Calculated properties

Task: estimate the r²SCAN result for NiVSe2 (P21/m).
Answer: unit cell volume (Z = 2) 146.7 Å³

Task: estimate the r²SCAN result for GaRh2CaGe (P4/nmm).
Answer: unit cell volume (Z = 2) 177.8 Å³

Q: What does r²SCAN give for CdCsAs (P63/mmc)?
A: The unit cell volume is 211.4 Å³ and the number of formula units Z is 2.

Q: What does r²SCAN give for Ga4PAs3 (Pmm2)?
A: The unit cell volume is 176.7 Å³ and the number of formula units Z is 1.

Task: estimate the GGA-PBEsol result for RhIr4Mo5 (P4/mmm).
Answer: unit cell volume 144.9 Å³, number of formula units Z 1 and volume per atom 14.49 Å³

Q: What does r2SCAN+U give for RhMnO4 (P-421m)?
A: The unit cell volume is 117.8 Å³ and the number of formula units Z is 2.

Q: What does PET-OMat-S (machine-learned potential) give for SrCaCu2Al6 (Amm2)?
A: The unit cell volume (20 atoms) is 396.9 Å³.

Q: What does r²SCAN give for AlRhSc2 (Fm-3m)?
A: The unit cell volume (Z = 4) is 287.8 Å³.

Q: What does r²SCAN give for GaYNa2S4 (I-4)?
A: The unit cell volume (16 atoms) is 421.6 Å³.

Task: estimate the r²SCAN result for VIrPt2 (P4/mmm).
Answer: unit cell volume (Z = 1) 57.68 Å³ and volume per atom 14.42 Å³

Task: estimate the r2SCAN+rVV10 result for Ba3Si2Te2 (P2/c).
Answer: unit cell volume 1131 Å³ and number of formula units Z 4

Task: estimate the r2SCAN+U result for NpY2Rb2O6 (C2/m).
Answer: unit cell volume 417.1 Å³ and number of atoms in the cell 22

Task: estimate the r2SCAN+rVV10 result for Ta2NiS4 (P-3m1).
Answer: unit cell volume (7 atoms) 115.6 Å³ and volume per atom 16.52 Å³

Task: estimate the AM05 result for GaCd2AgSe4 (Cm).
Answer: unit cell volume (16 atoms) 424.8 Å³

Q: What does r2SCAN+rVV10 give for SrLaNiRuO6 (Pc)?
A: The unit cell volume (Z = 2) is 239.2 Å³.

Q: What does HSE06+D3 give for RTA (rubidium titanyl arsenate)?
A: The unit cell volume (64 atoms) is 928.6 Å³.

Task: estimate the PET-OMat-S (machine-learned potential) result for Rh4Cr3 (I4/mmm).
Answer: unit cell volume (Z = 2) 183.4 Å³

Q: What does rVV10 give for TiSn2S2Se4 (P-3m1)?
A: The unit cell volume (Z = 1) is 222.0 Å³.

Q: What does GGA-PBEsol give for TiAgS2 (P63/mmc)?
A: The unit cell volume (8 atoms) is 146.2 Å³ and the volume per atom is 18.27 Å³.

Q: What does LDA give for rock-salt lanthanum monoselenide?
A: The unit cell volume is 213.6 Å³ and the number of atoms in the cell is 8.

Task: estimate the GGA-PBE result for Ga4SbAs3 (P-43m).
Answer: unit cell volume 202.2 Å³ and number of atoms in the cell 8

Q: What does PBE0 give for beta-gallium(II) sulfide (P63/mmc)?
A: The unit cell volume is 194.0 Å³ and the number of formula units Z is 4.

Task: estimate the r2SCAN+U result for VO (vanadium monoxide) (Pmmn).
Answer: unit cell volume 40.04 Å³ and number of formula units Z 2

Task: estimate the GGA-PBEsol result for ZrRuAl (Cmcm).
Answer: unit cell volume 201.8 Å³ and number of atoms in the cell 12